We ran Boltzmann equation in r2SCAN on delafossite CuAlO2 (R-3m) (temperature: 300) and found that its average phonon broadening relative to mode frequency at 300 K from the BTE with the r2SCAN functional is 1.74 % and its wave-like tunneling fraction of the lattice thermal conductivity at 300 K from the Boltzmann transport equation with r2SCAN is 0.25 %.